First-principles data

Compound & Space group & Method & Remark & Total spin moment [μB/formula unit] \\
\hline
Mg3VO4 & #221 & r²SCAN+U & - & 0.00 \\
sodium silicide (NaSi) & #137 & r²SCAN+rVV10 & - & 0.00 \\
SrMnPb2 & I4/mmm & SCAN & not the ground state & 4.17 \\
L12 FePd3 & - & optB88-vdW & - & 4.16 \\